First-principles data

Pb6CdSe7 (I4/mmm) (-1% biaxial strain in the (110) plane) was studied in r2SCAN meta-GGA, where its computed minimum direct band gap equals 0.742 eV.
Antimony-121 Mössbauer spectra of InZrSb (P4/nmm) was studied in r²SCAN+rVV10, where its isomeric shift of Sb referred to InSb equals 0.55 mm/s, its Sb Mössbauer quadrupole coupling constant e²qQ equals -3.81 mm/s, its V_zz at the Sb nucleus equals 8.69 ×10²¹ V/m² and its antimony electric field gradient (EFG) asymmetry parameter equals 0.00.